Calculated properties

Calculations on Co4PdPt (space group Cm) (in the unit cell of Co4PdNi) with r²SCAN yield a net moment of 1.3 μB/atom. With r²SCAN, we obtain for In6Ir3Te (space group Fmm2) a net moment of 0.0 μB/atom. With r²SCAN, we obtain for Cs2F6PuRb (space group Fm-3m) a net moment of 0.5 μB/atom. Calculations on Pd3Te8 (space group R-3) with r²SCAN yield a net moment of 0.0 μB/atom.